Simulation summary

La-Co-Ir compound LaCoIr (C2/m) by r²SCAN => mean atomic spin moment of cobalt including its induced spin density 1.42 μ_B
BaNi2V2O8 (barium nickel vanadium oxide) (R-3) by r2SCAN+U => mean atomic spin moment of nickel including its induced spin density 2 μ_B
KMoCl6 (C2/c) by r2SCAN+U+rVV10 => mean atomic spin moment of molybdenum including its induced spin density 1 μ_B
NiPd3O6 (nickel palladium oxide) (Cmmm) by r2SCAN+U => mean atomic spin moment of nickel including its induced spin density 2 μ_B
K2EuI4 (potassium europium iodide) (Pbam) by r2SCAN+U => mean atomic spin moment of europium including its induced spin density 6.95 μ_B
CaMgMnF6 (calcium magnesium manganese fluoride) (P-31c) by r2SCAN+U => mean atomic spin moment of manganese including its induced spin density 5 μ_B
ReAg3Br2Cl6 (C2/m) by r²SCAN => mean atomic spin moment of rhenium including its induced spin density 1.98 μ_B
TiMnP (titanium manganese phosphide) (Pnma) by r²SCAN => mean atomic spin moment of manganese including its induced spin density 2.02 μ_B